First-principles data

DFT-r2SCAN gives the platinum zinc antimonide Pt₉Zn₂Sb (space group P4/mmm) an absorption cross section per unit volume of a small sphere in water from 400 to 700 nm of 10 μm²/μm³ and an absorption cross section per unit volume of a small sphere in water from 700 to 1350 nm of 2.9 μm²/μm³.

r²SCAN + SOC predicts that GaAlTe3 (space group Cc) (remark: The undoped crystal's own electrons and holes change the coefficient by 10 μV/K or more up to 10¹⁸ per cm³ at 900 K, and the second set's often at heavier doping and lower temperature too. Those values hang on the gap, and on giving electrons and holes the same relaxation time. r2SCAN usually makes a gap too narrow. HSE06 gives these bands a gap of 1.23 eV) has an intrinsic Seebeck coefficient at 600 K with DOS scattering of -505 uV/K and an intrinsic Seebeck coefficient at 900 K with DOS scattering of -391 uV/K.

r²SCAN+rVV10 with HSE06 band edges predicts that a Ba interstitial in barium mercury selenide BaHgSe₂ (space group Pmc2₁) (in the growth that favours it most) (remark: further charges may be stable) has a defect formation energy with E_F halfway between the VBM and CBM of 1.66 eV.

B3LYP gives the zinc tin oxide Zn₁₅SnO₁₆ (space group Cm) a heat of formation of -1.60 eV/atom.

DFT-r2SCAN predicts that AlGa₂ intermetallic (space group I4/mmm) (on the lattice of InGa2) (remark: doubtful) has an average Fermi velocity of 11.12 10⁵ m/s.

DFT-r2SCAN gives the strontium copper fluoride SrCu₂F₆ (space group C2/m) (remark: without LO-TO splitting) a maximum zone-center phonon frequency (no LO-TO splitting) of 495 cm-1.

DFT (LDA) gives ScAl₃ intermetallic (space group R3̄m) (on the lattice of YAl3) a calculated E_g of 0.00 eV.

a fit to the RPA's screening (on r²SCAN's bands) predicts that zinc-blende MgSe has an inverse screening radius of 1.13 Å⁻¹.

DFT-r2SCAN predicts that PdSiSe (space group Pca2₁) has a ⟨V_Bader⟩(Pd) of 18.7 Å^3, a ⟨V_Bader⟩(Si) of 12.7 Å^3 and a ⟨V_Bader⟩(Se) of 22.2 Å^3.

DFT-r2SCAN gives ScNb4S8 (space group P63/mmc) a V_zz(Sc) of -3.35 ×10²¹ V/m², an EFG asymmetry parameter η at the Sc site of 0.00, an unsigned quadrupole coupling constant (QCC) of Sc of 17.8 MHz and a highest NQR transition frequency for Sc of 3.82 MHz.

DFT-r2SCAN gives CaAsP (space group Pm) (at 600 K) a v_median of heat carriers along the axis of smallest κ of 2.1 km s⁻¹ and a median phonon scattering time for heat-carrying modes in the direction of poorest heat conduction of 7.0 ps.

r²SCAN+rVV10 predicts that the nickel iron selenide NiFeSe₂ (space group P4̄m2) has a layer thickness between outermost atomic planes of 2.98 Å, a layer-to-layer distance in the crystal of 5.53 Å and a shortest interlayer contact distance d_min of 3.66 Å.

DFT-HSE06 gives Li₄B₉S₉ (space group P1̄) a calculated E_g of 3.66 eV.

DFT-r2SCAN gives the (101) face of Ti₃Rh₂Pd intermetallic (space group P4/mmm) (11.2 Å film) a surface energy per unit area of 2.08 J m⁻².

HSE06 + SOC predicts that perovskite SrBiO₃ has a σ/τ (undoped, best-conducting axis, 600 K) of 0.00039 ×10¹⁸ per Ω m s, a σ/τ (undoped, best-conducting axis, 900 K) of 0.020 ×10¹⁸ per Ω m s, an undoped electrical conductivity over relaxation time along the second principal axis at 600 K of 0.00035 ×10¹⁸ per Ω m s, an undoped electrical conductivity over relaxation time along the second principal axis at 900 K of 0.019 ×10¹⁸ per Ω m s, an intrinsic conductivity per relaxation time σ/τ at 600 K along the least conductive axis of 0.00021 ×10¹⁸ per Ω m s and an intrinsic conductivity per relaxation time σ/τ at 900 K along the least conductive axis of 0.012 ×10¹⁸ per Ω m s.

r²SCAN+U gives the rubidium silver plutonium chloride Rb₃Ag₂PuCl₉ (space group C2/m) a DOS at E_F of 0.39 per eV per atom.